Computed values

## tetragonal Rb₂MgCl₄ (space group I4/mmm)
r²SCAN+rVV10 results
cell volume: 394.2 Å³
number of atoms in the cell: 14

## orthorhombic IrPtGeSi (space group Pmn2₁)
MACE-MPA-0 (machine-learned potential) results
cell volume (8 atoms): 124.6 Å³